First-principles data

Q: What does r2SCAN+rVV10 shifted to the HSE06 gap give for C9H10N2 (P21)?
A: The E_onset (direct absorption, α = 1/μm) is 5.13 eV, the calculated offset of the absorption onset above the band gap is 0.17 eV, the E_onset (direct absorption, α = 10/μm) is 5.39 eV, the direct absorption coefficient at 589 nm is 0.00 per μm and the ideal solar cell efficiency for a 0.5 μm thick absorber with direct absorption only is 0.0 %.

Task: estimate the r2SCAN+SOC result for electrons in GaSe (P-6m2).
Answer: maximum power factor per unit relaxation time (PF/τ) at 300 K 19 ×10¹⁰ W/(m K² s), maximum power factor per unit relaxation time (PF/τ) at 600 K 52 ×10¹⁰ W/(m K² s) and maximum power factor per unit relaxation time (PF/τ) at 900 K 89 ×10¹⁰ W/(m K² s)

Task: estimate the SevenNet-0+D3(BJ) (machine-learned potential) result for SnIrTe (P2_1/c) (fixed IrSnSe cell).
Answer: lowest zone-center optical phonon frequency (negative if imaginary) 42.64 1/cm

Task: estimate the r2SCAN+D3(BJ) result for NbSn2TiS8 (P3m1).
Answer: calculated electronic band gap 0.00 eV

Task: estimate the HSE06+SOC result for holes in SrTe2F10 (C2/c).
Answer: maximum power factor per unit relaxation time (PF/τ) at 300 K 19 ×10¹⁰ W/(m K² s), maximum power factor per unit relaxation time (PF/τ) at 600 K 29 ×10¹⁰ W/(m K² s) and maximum power factor per unit relaxation time (PF/τ) at 900 K 30 ×10¹⁰ W/(m K² s)

Q: What does r²SCAN give for Zn3Co2Ti3 (R-3m) (remark: the magnetic order is undecided)?
A: The net spin moment is 0.00 μB/atom.

Q: What does Boltzmann equation in r2SCAN, with Mn's mass set to 200.6 give for defect chalcopyrite Ga2MnS4 (temperature: 300, mass of: Mn, mass: 200.6) (remark: without scattering by spins)?
A: The κ_L along b at 300 K (r2SCAN, phonon BTE, modified mass for one element) is 8.07 W/mK and the κ_ph ∥ c (300 K, phonon BTE, DFT-r2SCAN, modified mass for one element) is 8.10 W/mK.

Task: estimate the r²SCAN result for AgBa2SbO6 (I4/m).
Answer: max. polar LO freq. 664 1/cm

Q: What does r²SCAN give for In/BP(110)?
A: The interface energy per unit area is 1.37 J/m².

Task: estimate the r2SCAN+U+rVV10 result for CrRbBr3 (P-1).
Answer: effective density of states at the valence band edge at 300 K 4.1e+20 cm^-3, energy separation to the next valence band of the same spin 1.01 eV and magnitude of the VBM offset between spin channels 0.02 eV

Task: estimate the r²SCAN result for NaErPO4F (C2/m).
Answer: C46 -17.0 GPa

Task: estimate the r²SCAN result for CrTiSb (Pnma).
Answer: Bader partial charge averaged over Ti sites 1.17 e, Bader partial charge averaged over Cr sites 0.37 e and Bader partial charge averaged over Sb sites -1.54 e